First-principles data

[HSE] tetragonal CrSeI in #131: calculated minimum direct band gap = 0.54 eV
[HSE06+D3] cubic Na2Hg2Te3 in #199: calculated minimum direct band gap = 1.18 eV, ρ_calc = 5.89 g/cm^3, E_compound − E_competing phases = 156 meV atom⁻¹
[HSE] perovskite CaFeO3 in #62: calculated minimum direct band gap = 0.83 eV
[r²SCAN] triclinic Be6Nb2VN9 in #1: calculated minimum direct band gap = 2.25 eV
[HSE] orthorhombic SnIF in #62: calculated minimum direct band gap = 2.82 eV
[HSE] monoclinic Li3Ag9Au4Te8 in #5: calculated minimum direct band gap = 0.67 eV, calculated band gap with SOC = 0.59 eV
[HSE] orthorhombic BaAu2SiSe4 in #23: calculated minimum direct band gap = 1.54 eV
[HSE] monoclinic Na2Sr2PbO5 in #5: calculated minimum direct band gap = 2.84 eV
[r²SCAN+U] monoclinic CaFeF6 in #9: calculated minimum direct band gap = 0.78 eV
[HSE] monoclinic InTaO4: calculated minimum direct band gap = 5.50 eV
[r²SCAN] tetragonal K2C2 in #142: calculated minimum direct band gap = 3.54 eV
[HSEsol] rhombohedral MgZnBe4N4 in #160: calculated minimum direct band gap = 3.96 eV, ρ_calc = 3.90 g/cm^3, E_compound − E_competing phases = 44 meV atom⁻¹
[r²SCAN+U] tetragonal K2MgMnF6 in #123: calculated minimum direct band gap = 4.44 eV
[r²SCAN] rhombohedral Li4PrZnSb3 in #160 (remark: 4f levels left out): calculated minimum direct band gap = 0.68 eV
[HSE] CdGaAlTe4 in Pc: calculated minimum direct band gap = 2.36 eV
[HSE] NaSbBr6 in R-3: calculated minimum direct band gap = 2.03 eV